Computed values

Task: estimate the r²SCAN+rVV10 result for TiTeSe (P2/m).
Answer: states at Fermi level with spin-orbit coupling 0.32 per eV per atom

Task: estimate the r²SCAN+rVV10 result for BaHfSe₃ (P6₃/mmc).
Answer: states at Fermi level with spin-orbit coupling 0.018 per eV per atom

Q: What does r²SCAN+U give for SrNiCmO₄ (I4mm)?
A: The states at Fermi level with spin-orbit coupling is 0.19 per eV per atom.

Q: What does r²SCAN give for Fe2Pd5Au2 (C2/m)?
A: The states at Fermi level with spin-orbit coupling is 0.57 per eV per atom.

Q: What does r²SCAN give for UCo₅ (R3̄m)?
A: The states at Fermi level with spin-orbit coupling is 0.94 per eV per atom.

Q: What does r²SCAN give for Ca3Cu2Sb3 (Cmcm)?
A: The states at Fermi level with spin-orbit coupling is 0.27 per eV per atom.

Q: What does r²SCAN give for Sr₂IrZn₃ (Fmmm)?
A: The states at Fermi level with spin-orbit coupling is 0.59 per eV per atom.

Q: What does r²SCAN give for TaRh₄Zn₃ (P4/mmm)?
A: The states at Fermi level with spin-orbit coupling is 0.20 per eV per atom and the cohesive energy with spin-orbit coupling is 4.76 eV/atom.

Q: What does r²SCAN+rVV10 give for La₂Ge₂Te (R3̄m)?
A: The states at Fermi level with spin-orbit coupling is 0.40 per eV per atom.

Q: What does r²SCAN give for Mg₂NbIr₂ (Cmmm)?
A: The states at Fermi level with spin-orbit coupling is 0.53 per eV per atom and the cohesive energy with spin-orbit coupling is 4.94 eV/atom.

Task: estimate the r²SCAN result for V₄WIr₅ (P4/mmm).
Answer: states at Fermi level with spin-orbit coupling 0.85 per eV per atom and cohesive energy with spin-orbit coupling 6.31 eV/atom

Q: What does r²SCAN give for PrGdOs₂P₂O₂ (P4mm)?
A: The states at Fermi level with spin-orbit coupling is 0.21 per eV per atom.